Formula & Space group & Theory & Result \\
\hline
Ti2NiSi6 & Immm & PBEsol & volume of the conventional unit cell (18 atoms) 270.2 Å³ \\
HfZrN2 & P4/mmm & r²SCAN & unit cell volume 47.08 Å³; number of atoms in the cell 4; volume per atom 11.77 Å³ \\
Mg2Al2O5 & Ima2 & r²SCAN & unit cell volume (36 atoms) 348.1 Å³ \\
half-Heusler ScPtSb & - & LDA & volume of the unit cell 244.4 Å³; number of formula units Z 4 \\